- cubic TiMnRhGe (space group F-43m, cubic): r2SCAN volume of the unit cell 209.8 Å³, number of atoms in the cell 16
- MnIn (space group Pm-3m): HISS (remark: not the ground state) volume of the unit cell 42.56 Å³, number of formula units Z 1
- monoclinic TlBa2BiTe4 (space group C2/m, monoclinic): r2SCAN volume of the unit cell (16 atoms) 636.0 Å³, volume per atom 39.75 Å³
- tetragonal La3Co2Si2N3 (space group I4/mmm, tetragonal): PBEsol volume of the unit cell 308.9 Å³, number of atoms in the cell 20
- cubic Fe7Co (space group Im-3m, cubic): PBEsol volume of the unit cell (16 atoms) 174.4 Å³
- orthorhombic WReFe2B2 (space group Pmn21, orthorhombic): r2SCAN volume of the unit cell (Z = 2) 124.3 Å³, volume per atom 10.36 Å³
- Gd2Li2In (space group P4/mbm): MACE-MPA-0 (machine-learned potential) volume of the unit cell 243.0 Å³, number of atoms in the cell 10
- PtSeS (space group P3m1): rVV10 volume of the unit cell 61.01 Å³, number of atoms in the cell 3